crystal	space group	method	result
SnVTe₄	P6̄m2, No. 187	rVV10	unit cell volume (Z = 1) 178.9 Å³; volume per atom 29.81 Å³
CdS	P63mc	r²SCAN	unit cell volume (32 atoms) 812.5 Å³; volume per atom 25.39 Å³
niter (KNO₃)	-	RPBE	unit cell volume (Z = 4) 380.4 Å³
Zr₃NbN₄	I4/mmm, No. 139	r²SCAN+SOC	unit cell volume 187.4 Å³; number of atoms in the cell 16
Sc₆ZnS₂	P6̄2c, No. 190	PET-OMat-S (machine-learned potential)	unit cell volume (Z = 2) 345.3 Å³
Mo₂S₃	P2₁/m, No. 11	revTPSS	unit cell volume 163.0 Å³; number of atoms in the cell 10
Mn₂O(OH)Br₂	Pm, No. 6	r²SCAN+rVV10	unit cell volume (7 atoms) 114.2 Å³
zinc-blende FeN	-	PBE	unit cell volume (Z = 4) 75.88 Å³
Ti₂MnIr₂CuGa₂	P4̄m2, No. 115	MACE-MPA-0 (machine-learned potential)	unit cell volume (8 atoms) 112.6 Å³
ScPt₂In	P4/mmm, No. 123	PET-MAD-S 1.6 (machine-learned potential)	unit cell volume (Z = 1) 70.89 Å³; volume per atom 17.72 Å³
MgPt	P6̄m2, No. 187	PBE	unit cell volume 32.92 Å³; number of formula units Z 1
La₅Ni₅Zn₂	C2/m, No. 12	r²SCAN	unit cell volume (24 atoms) 522.0 Å³
bcc Ga	Im3̄m, No. 229	r²SCAN	unit cell volume (2 atoms) 36.31 Å³
Y₄Rh₉Si₅	R3̄m, No. 166	r²SCAN	unit cell volume (hexagonal axes, 54 atoms) 879.1 Å³
RbNaZnS₂	C2/c, No. 15	HSE06	unit cell volume (20 atoms) 515.1 Å³; volume per atom 25.75 Å³
Si(CN₂)₂	P4̄n2, No. 118	rev-vdW-DF2	unit cell volume (Z = 2) 232.0 Å³
InBN2	P3m1	rev-vdW-DF2	unit cell volume 79.85 Å³; number of formula units Z 2
LaZn₂P₂	I4/mmm, No. 139	LDA	unit cell volume (Z = 2) 176.2 Å³
NbVO₃(OH)	Cc, No. 9	r²SCAN+rVV10	unit cell volume (28 atoms) 277.2 Å³; volume per atom 9.900 Å³
AgInGeTe₄	I4̄, No. 82	r²SCAN+rVV10	unit cell volume 449.3 Å³; number of formula units Z 2
Rb₂MoO₄	P4̄2₁c, No. 114	r²SCAN	unit cell volume 368.9 Å³; number of atoms in the cell 14
ZnBe₂Se₃	Cc, No. 9	r²SCAN	unit cell volume 453.6 Å³; number of formula units Z 4
Na₂LiAl₂P₃	C222₁, No. 20	r²SCAN	unit cell volume (Z = 4) 606.4 Å³
InBi	Fm3̄m, No. 225	PET-OMAD-S (machine-learned potential)	unit cell volume 237.4 Å³; number of formula units Z 4